DFT results

| formula | space group | method | result |
|---|---|---|---|
| orthorhombic Y(CO3)(OH)·H2O | Cmc2_1, No. 36 | r²SCAN+rVV10 | cell volume V (Z = 4) 358.4 Å³; volume per atom 8.960 Å³ |
| hexagonal Mo3NbS8 | P-6m2, No. 187 | PBE+D3(BJ) | cell volume V 210.7 Å³; number of atoms in the cell 12; volume per atom 17.56 Å³ |
| rhombohedral Sn7Si3 | R3m, No. 160 | r²SCAN | cell volume V (hexagonal axes, 30 atoms) 910.3 Å³; volume per atom 30.34 Å³ |
| orthorhombic RbVS3 | Cmc2_1, No. 36 | r²SCAN+rVV10 | cell volume V (Z = 4) 497.2 Å³ |
| monoclinic Ca4BiO(BO3)3 | Cm, No. 8 | r²SCAN | cell volume V (Z = 2) 459.0 Å³ |
| CuAlO2 | I-42d | vdW-DF2 | cell volume V 191.1 Å³; number of formula units Z 4; volume per atom 11.95 Å³ |
| orthorhombic Cs3NbO4 | Imm2, No. 44 | GGA-PBEsol | cell volume V (Z = 2) 408.1 Å³ |
| tetragonal YGe2 | I4/mmm, No. 139 | HSE03 | cell volume V (6 atoms) 139.0 Å³; volume per atom 23.17 Å³ |
| monoclinic Ag4Cd2Sn2SOTe6 | Cm, No. 8 | MACE-MPA-0 (machine-learned potential) | cell volume V 978.9 Å³; number of formula units Z 2 |
| monoclinic Sr2TiIrO6 | C2/m, No. 12 | r²SCAN+D3(BJ) | cell volume V 238.9 Å³; number of formula units Z 2 |
| cubic CuSn2 | Fm-3m, No. 225 | HSE06 | cell volume V 268.7 Å³; number of atoms in the cell 12; volume per atom 22.39 Å³ |
| Ba3RhVO7 | I4mm | optB88-vdW | cell volume V 346.7 Å³; number of atoms in the cell 24 |